Calculated properties

- CrCaLi2O4 [I-42m]: r2SCAN+U net magnetic moment 0.00 μB/atom